Computed values

Q: What does PBE give for NaRhO2 (R-3m)?
A: The volume of the unit cell (hexagonal axes, Z = 3) is 133.8 Å³.

Task: estimate the r²SCAN result for monoclinic MoZrW2C4 (P2/m).
Answer: volume of the unit cell 87.35 Å³ and number of formula units Z 1

Q: What does r2SCAN+rVV10 give for orthorhombic CsPbBr3 (Pnma)?
A: The volume of the unit cell is 776.2 Å³, the number of formula units Z is 4 and the volume per atom is 38.81 Å³.

Task: estimate the r²SCAN result for monoclinic Na5UO5 (C2/m).
Answer: volume of the unit cell (Z = 4) 635.8 Å³

Q: What does HSE06 give for monoclinic Cs2KRbTe6 (Cm)?
A: The volume of the unit cell is 881.8 Å³ and the number of formula units Z is 2.

Task: estimate the SevenNet-l3i5 (machine-learned potential) result for Cu5PtNi2 (I4/mmm).
Answer: volume of the unit cell (16 atoms) 192.7 Å³

Q: What does MACE-MPA-0 (machine-learned potential) give for orthorhombic InAlN2 (Pna2_1)?
A: The volume of the unit cell (16 atoms) is 207.9 Å³ and the volume per atom is 13.00 Å³.

Q: What does HISS give for tetragonal VNi (P4/mmm)?
A: The volume of the unit cell (2 atoms) is 22.72 Å³.

Q: What does PBEsol give for L10 FePd?
A: The volume of the unit cell is 26.52 Å³, the number of formula units Z is 1 and the volume per atom is 13.26 Å³.

Task: estimate the PET-MAD-S 1.6 (machine-learned potential) result for PdSiTe (Pca21).
Answer: volume of the unit cell (12 atoms) 243.3 Å³ and volume per atom 20.28 Å³

Task: estimate the r²SCAN result for orthorhombic Sr2LaIr6Si6 (Fmmm).
Answer: volume of the unit cell (Z = 4) 1065 Å³ and volume per atom 17.75 Å³

Task: estimate the r2SCAN+rVV10 result for triclinic Rb2Sb2Se3S (P1).
Answer: volume of the unit cell 274.8 Å³, number of formula units Z 1 and volume per atom 34.35 Å³